DD-RSH-CAM run on orthorhombic Li2(OH)I (space group Pnma, orthorhombic), I self-interstitial finished: transition level above valence band (+1/0) = 2.73 eV, transition level below conduction band (+1/0) = 4.60 eV, transition level above valence band (0/-1) = 2.91 eV, transition level below conduction band (0/-1) = 4.42 eV
r2SCAN with HSE06 band edges run on orthorhombic silver copper sulfide (space group Cmcm, orthorhombic), Cd-on-Ag substitution finished: transition level above valence band (+1/0) = 0.74 eV, transition level below conduction band (+1/0) = 0.28 eV, transition level above valence band (0/-1) = 0.80 eV, transition level below conduction band (0/-1) = 0.23 eV
HSE06 run on rhombohedral InAlSb2 (indium aluminum antimonide) (space group R3m, rhombohedral), Sn-on-In substitution (remark: further charges may be stable) finished: transition level above valence band (+1/0) = 1.16 eV, transition level below conduction band (+1/0) = 0.00 eV
r2SCAN with HSE06 band edges run on orthorhombic NaW2O5(AsO4) (space group P2_12_12_1, orthorhombic), Mo-on-As substitution (remark: further charges may be stable) finished: transition level above valence band (+1/0) = 3.20 eV, transition level below conduction band (+1/0) = 0.02 eV
DD-RSH-CAM run on Sr4Hf3SnO12 (space group P-1), N on O's site, site 2i at 0.22 0.28 0.46 finished: transition level above valence band (+1/0) = 2.53 eV, transition level below conduction band (+1/0) = 4.74 eV, transition level above valence band (0/-1) = 3.28 eV, transition level below conduction band (0/-1) = 3.99 eV
r2SCAN with HSE06 band edges run on Al2O3 (space group Pna21), N on O's site, site 4a at 0.02 0.82 0.13 (remark: further charges may be stable) finished: transition level above valence band (0/-1) = 2.17 eV, transition level below conduction band (0/-1) = 4.83 eV
HSE06 run on LiCaTmF6 (space group P42nm), Ca on Tm's site (remark: further charges may be stable; 4f levels left out) finished: transition level above valence band (0/-1) = 1.01 eV, transition level below conduction band (0/-1) = 8.25 eV
r2SCAN with HSE06 band edges run on B-Nb2O5 (space group C2/c), F on O's site, site 8f at 0.11 0.45 0.97 (remark: further charges may be stable) finished: transition level above valence band (+1/0) = 3.61 eV